* YBeVO4 (yttrium beryllium vanadium oxide) in P2_1/m, No. 11: r²SCAN maximum on-site magnetic moment 1.47 Bohr magnetons, μ_0M_s 0.00 T, energy of the lowest non-ferromagnetic order relative to the ferromagnetic state -6 meV per magnetic atom
* vanadium trioxide in Pbcn, No. 60: r²SCAN+U (remark: the magnetic order is undecided) maximum on-site magnetic moment 1.55 Bohr magnetons, μ_0M_s 0.95 T, energy of the lowest non-ferromagnetic order relative to the ferromagnetic state -0.1 meV per magnetic atom; vs experiment: V2O3 (monoclinic, C2/c): ordered moment 1.2 μB (for V, neutron diffraction)
* CePt3Si (cerium platinum silicide) in P4mm, No. 99: r²SCAN (remark: the magnetic order is undecided) maximum on-site magnetic moment 0.89 Bohr magnetons, μ_0M_s 0.00 T, absolute spin polarisation at the Fermi level 0.00 %, energy of the lowest non-ferromagnetic order relative to the ferromagnetic state -2 meV per magnetic atom; vs experiment: ordered moment 0.16 μB (for Ce)
* MnTi2F9 in P-3m1: r²SCAN (remark: the magnetic order is undecided) maximum on-site magnetic moment 4.20 Bohr magnetons, μ_0M_s 0.38 T, absolute spin polarisation at the Fermi level 100 %, energy of the lowest non-ferromagnetic order relative to the ferromagnetic state 0.0 meV per magnetic atom
* Cu3MnGa2Se6 (copper manganese gallium selenide) in Fdd2, No. 43: r²SCAN maximum on-site magnetic moment 4.10 Bohr magnetons, μ_0M_s 0.18 T, absolute spin polarisation at the Fermi level 98 %, energy of the lowest non-ferromagnetic order relative to the ferromagnetic state 30 meV per magnetic atom
* CrTiN2 (chromium titanium nitride) in I4_1/amd, No. 141: r²SCAN maximum on-site magnetic moment 2.28 Bohr magnetons, μ_0M_s 0.71 T, absolute spin polarisation at the Fermi level 21 %, energy of the lowest non-ferromagnetic order relative to the ferromagnetic state 61 meV per magnetic atom